Calculated properties

Q: What does band alignment (HSE06, as a correction to r²SCAN+rVV10) give for the (10-1) surface of K2NaBP2 (C2/m) (remark: about 0.6 eV more on a face of like energy)?
A: The margin for making hydrogen at pH 7 by HSE06 is 3.11 eV.